Simulation summary

compound  space group  case  method  remark  result
SnNb₂O₆ (tin niobate)  R3  -  r²SCAN shifted to the HSE06 gap  -  onset of direct absorption at 1 per μm 3.27 eV; theoretical onset above band gap 0.04 eV; onset of direct absorption at 10 per μm 4.07 eV; direct absorption at 589 nm 0.00 per μm; efficiency of an ideal solar cell 0.5 μm thick by direct absorption 1.5 %
Eu3Cu2Se4  R-3m  -  r2SCAN  -  density 6.87 g/cm³; energy above competing phases 72 meV/atom; cohesive energy 4.28 eV/atom; states at Fermi level 0.17 per eV per atom
CsFeScF₆  C2  -  r²SCAN+U  -  mean Bader basin volume (Cs) 37.5 Å³; mean Bader basin volume (Fe) 10.1 Å³; mean Bader basin volume (Sc) 8.2 Å³; mean Bader basin volume (F) 16.9 Å³
AgZn₂GaTe₄  I-42m  -  r2SCAN  signs depend on the cell's orientation  second-harmonic coefficient (d14) -96.3 pm/V
Hf2Ta4Ge3C3  C2/c  -  r2SCAN  -  field gradient Vzz (Hf) -2.18 ×10²¹ V/m²; field gradient's asymmetry (Hf) 0.95; quadrupole coupling size (Hf) 177 MHz; highest NQR line (Hf) 34.3 MHz
Rb3LaTe2O9  P63/mmc  -  r2SCAN  -  energy above hull 0.0 meV/atom; cohesive energy 4.36 eV/atom; density 5.32 g/cm³; formation energy with spin-orbit coupling -1.934 eV/atom
Rb2KGdCl6  Fm-3m  -  r²SCAN+rVV10  -  mean Bader charge (Rb) 0.92 e; mean Bader charge (K) 0.83 e; mean Bader charge (Gd) 2.09 e; mean Bader charge (Cl) -0.79 e
CH₃Cl  P2₁/c  -  LDA  doubtful: the cells may differ in a second way, such as a distortion that only some of them made, so their differences needn't come from the stated change  lowest optical phonon at the zone centre (negative if imaginary) -85.50 cm⁻¹
LaAcCuS₄  P2₁/m  -  r2SCAN  -  field gradient Vzz (La) 4.44 ×10²¹ V/m²; field gradient's asymmetry (La) 0.83; quadrupole coupling size (La) 22.1 MHz; highest NQR line (La) 4.39 MHz; field gradient Vzz (Cu) 4.68 ×10²¹ V/m²; field gradient's asymmetry (Cu) 0.95
MgGaSnS4  Imma  -  r2SCAN  -  interband ε2 (0.5 eV) 3.0; interband ε2 (0.75 eV) 0.13; interband ε2 (1 eV) 0.75; interband ε2 (1.25 eV) 1.1; interband ε2 (1.5 eV) 1.3; interband ε2 (2 eV) 1.1
CsTeSe3  P21/c  I on Se's site, site 4e at 0.35 0.01 0.71, in the growth that favours it most  r²SCAN+rVV10 with HSE06 band edges  -  formation energy with Fermi level in mid gap 1.06 eV
NaPdSnO4  Imma  -  r²SCAN shifted to the HSE06 gap  -  refractive index at 589 nm (along a) 2.49; refractive index at 589 nm (along b) 2.34; refractive index at 589 nm (along c) 2.61
Zn₂AuAlTe₄  I-42m  -  r2SCAN  -  volume 29.3 Å³/atom
CaSb₂HfO₆  R3  in the unit cell of CaSb₂TiO₆  PBEsol  -  lowest optical phonon at the zone centre (negative if imaginary) 92.12 cm⁻¹; mean electronic relative permittivity 5.088; long-wavelength refractive index (mean over directions) 2.256; birefringence (extraordinary less ordinary index) -0.087
Ta₂GaC (0001) (P6₃/mmc) deposited on ZnF₂ (100) (P4₂/mnm)  -  -  r²SCAN+rVV10  this method failed a lab check: work of separation  work of separation 2.35 J/m²
Ti₆Al₂O  P-3m1  -  PBEsol  doubtful: the cell is unstable against strain in DFT  elastic constant C11 153.4 GPa; elastic constant C12 182.3 GPa; elastic constant C13 73.17 GPa; elastic constant C33 277.1 GPa; elastic constant C44 52.55 GPa
YMn₂PbSi  I4mm  -  rMS-RPBEl  not the ground state; doubtful: it includes the strain energy of another functional's geometry  energy of formation -0.24 eV/atom
Ba3Pt2Au  Cmmm  -  r2SCAN  -  shear modulus 18.0 GPa; Young's modulus 47.8 GPa; Poisson ratio 0.33; density 9.53 g/cm³; hydrostatic bulk modulus 46.0 GPa; universal anisotropy index 0.20
TaNb₃Ni₂(110) slab  Fmm2  NSP calculation  r2SCAN  -  surface energy 2.67 J/m2
InBP₂  P3m1  -  RPA@r²SCAN  -  energy of formation 0.08 eV/atom
YScIn2N4  P4mm  +1% biaxial strain in the (001) plane  HISS  -  lowest optical phonon at the zone centre (negative if imaginary) 107.2 cm⁻¹
W₅Ir₆Pt  Immm  -  r2SCAN  -  reflectance (450 nm) 59 %; reflectance (550 nm) 62 %; reflectance (633 nm) 64 %; reflectance (650 nm) 64 %
TlGaAl₃O₈  Cm  -  PBEsol  doubtful: the average over energy may be far from the value at the Fermi level itself, and can even change the other way  density of states within about 0.4 eV of the Fermi level 0.427 states/eV per atom
NaBiPaS₄  Imma  -  r²SCAN+rVV10  -  energy of formation -1.28 eV/atom
ScZr₂Co₄Ge₂Si₂  Immm  -  r2SCAN  -  mean energy of a set of vacancies 2.20 eV
SrTi₂O₅  Cmcm  -  r2SCAN  -  elastic constant (C11) 303 GPa; elastic constant (C12) 162 GPa; elastic constant (C13) 156 GPa; elastic constant (C22) 142 GPa; elastic constant (C23) 102 GPa; elastic constant (C33) 242 GPa
KInAl₂Cl₈  R-3  -  r²SCAN+rVV10  -  electron mass (in the ab plane) 0.73 m_e; electron mass (along c) 1.0 m_e
BaLaGaO₄  P2₁2₁2₁  -  r2SCAN  -  density 6.33 g/cm³; energy above competing phases -19 meV/atom; cohesive energy 5.87 eV/atom
Sc2Mg3Zn2  Cmmm  -  r2SCAN  -  resistivity times mean free path along worst axis 44.0 ×10⁻¹⁶ Ω m²
ZrVFe₄  F-43m  -  r2SCAN  -  field gradient Vzz (Zr) 0.00 ×10²¹ V/m²; field gradient Vzz (V) 0.00 ×10²¹ V/m²; field gradient Vzz (Fe) -6.37 ×10²¹ V/m²; field gradient's asymmetry (Fe) 0.00
ZrS₂ (0001) (P-3m1) covered by HfO₂ (111) (Fm-3m)  -  -  r²SCAN+rVV10 with HSE06 band edges  -  valence offset (film less substrate) -0.13 eV; conduction offset (film less substrate) 3.63 eV
CaTi3O7  Pnma  -  r²SCAN+U, scaled to measurement  -  energy of Mn²⁺'s emission from r2SCAN+U 1.93 eV